| Compound | Symmetry | Method | Result |
|---|---|---|---|
| UPtIn | P63/mmc | DFT-PBE | volume of the unit cell (Z = 2) 124.2 Å³ |
| GaGeTe3 | P-31m | r²SCAN+rVV10 | cell volume V 299.7 Å³; number of atoms in the cell 10 |
| Te4O9 | R-3 | r²SCAN+rVV10 | unit cell volume (hexagonal axes) 1090 Å³; number of atoms in the cell 78; volume per atom 13.97 Å³ |
| LaIn2BiTeS3 | Pm | DFT-PBEsol | volume of the unit cell 227.6 Å³; number of atoms in the cell 8; volume per atom 28.46 Å³ |
| TiRuOsSi | F-43m | DFT-r2SCAN | unit-cell volume 214.1 Å³; number of formula units Z 4 |
| MnCrF5 | C2/c | r²SCAN+U | unit cell volume (28 atoms) 357.8 Å³ |
| ScMn2 | Fd-3m | DFT-PBEsol | unit cell volume 321.1 Å³; number of formula units Z 8; volume per atom 13.38 Å³ |
| Mg2ScIn | P4/mmm | r²SCAN+SOC | volume of the unit cell 87.82 Å³; number of atoms in the cell 4 |
| InGa3N2As2 | P3m1 | SCAN+rVV10 | cell volume 141.6 Å³; number of formula units Z 1; volume per atom 17.70 Å³ |
| Ca2MgSi2O7 | P-421m | DFT-PBE | volume of the conventional unit cell (24 atoms) 315.1 Å³ |
| Pb2TiNbO6 | P4/mmm | r²SCAN+rVV10 | volume of the conventional unit cell (Z = 1) 127.0 Å³; volume per atom 12.70 Å³ |
| Tl2TiO3 | Pnma | SevenNet-l3i5 (machine-learned potential) | conventional cell volume 501.3 Å³; number of atoms in the cell 24; volume per atom 20.89 Å³ |